DFT-HSE06 run on BaAgBi₁₋ₓPₓ (x = 0.767) in P6₃/mmc, chemically disordered alloy finished: computed band gap = 0.71 eV
DFT-r2SCAN run on intermetallic Nb₄Co₅Bi₅ in I4̄, absolute temperature 600 K finished: lattice thermal conductivity = 3.6 W/m·K, isotopically pure κ_ph = 3.6 W/m·K, lattice thermal conductivity κ_L for 100 nm grains = 2.4 W/m·K, lattice thermal diffusivity (D_lat) = 1.7 mm²/s, constant-volume heat capacity = 2.10 MJ/(m³ K), heat-capacity-weighted anharmonic linewidth (% of frequency) = 1.3
r²SCAN with HSE06 band edges run on boron subphosphide in R3̄m, B vacancy, Wyck. 18h, x/a = 0.1, y/b = 0.9, z/c = 0.38 finished: free-to-bound emission linewidth at 300 K (hole capture in charge state -1) = 0.34 eV
r²SCAN+U run on Zn2Fe3CrO8 in R-3m finished: magnetic moment = 0.86 μB/atom
DFT-r2SCAN run on Ba2IrO5 in Pnma, (100) surface, ending in Ba (out of BaIr) over 2 O, O, Ir (out of BaIr) and BaO finished: outward shift δz of outer Ba atoms with respect to mid-slab = -0.15 Å
DFT-r2SCAN run on intermetallic Sr₆NiPd in P3̄1c finished: distance between the nearest strontium and nickel atoms = 2.98 Å, distance between the nearest strontium and palladium atoms = 3.05 Å
DFT-r2SCAN run on intermetallic Zr₂MoIr in Fm3̄m finished: distance between the nearest zirconium and iridium atoms = 2.85 Å, distance between the nearest zirconium and molybdenum atoms = 2.85 Å
DFT-r2SCAN run on Co7Sn in Fm-3m, on the lattice of Pd7Sn finished: magnetic moment = 1.59 μB/atom